Calculated properties

At the PET-OMat-S (machine-learned potential) level, SrCaCu₂Sb₂ in P-3m1, #164 shows a cell volume (6 atoms) of 149.4 Å³ and a volume per atom of 24.91 Å³.
According to optB88-vdW, Ag₃Sn in Pmm2, #25 has a volume of the conventional unit cell of 78.20 Å³, a number of formula units Z of 1 and a volume per atom of 19.55 Å³.
According to optB88-vdW, Cd2SiO4 in Fddd has a cell volume V of 715.1 Å³, a number of formula units Z of 8 and a volume per atom of 12.77 Å³.
At the GGA-PBE level, Pb2SnTiO6 in Pmm2 shows a unit cell volume of 137.3 Å³, a number of atoms in the cell of 10 and a volume per atom of 13.73 Å³.
At the LDA level, TiB₃N₄ in Pm, #6 shows a cell volume V (8 atoms) of 60.13 Å³.
At the GGA-PBEsol level, Fe₂Co₃Ni₃ in Fmmm, #69 shows a unit-cell volume (Z = 4) of 338.7 Å³.
According to GGA-PBE, InScAl2N4 in Pmm2 has a cell volume of 97.07 Å³ and a number of formula units Z of 1.
At the r²SCAN level, CdZn4STe4 in I-4 shows a unit cell volume of 552.7 Å³ and a number of formula units Z of 2.
According to r²SCAN, MoFePtNi in I-4m2, #119 (remark: doubtful) has a volume of the conventional unit cell (8 atoms) of 105.9 Å³.
According to GGA-PBEsol, NbAs (niobium arsenide) in I4₁md, #109 has a unit cell volume of 137.1 Å³, a number of atoms in the cell of 8 and a volume per atom of 17.14 Å³.
At the GGA-PBEsol level, LiBSiO₄ in I-4, #82 shows a conventional cell volume (14 atoms) of 132.8 Å³.
At the vdW-DF2 level, B2 ScPd shows a volume of the unit cell of 38.68 Å³, a number of atoms in the cell of 2 and a volume per atom of 19.34 Å³.
According to r²SCAN, Pt4In7Sn in P-43m has a cell volume of 264.3 Å³ and a number of atoms in the cell of 12.
According to optB88-vdW, ScGaP2 in R-3m has a conventional cell volume (hexagonal axes) of 219.3 Å³, a number of formula units Z of 3 and a volume per atom of 18.28 Å³.
At the r²SCAN level, LiMnTe₂ in P3m1, #156 shows a unit cell volume (Z = 1) of 121.9 Å³.
According to PET-OMAD-S (machine-learned potential), W₂VB₄ in Immm, #71 has a cell volume (Z = 2) of 129.1 Å³.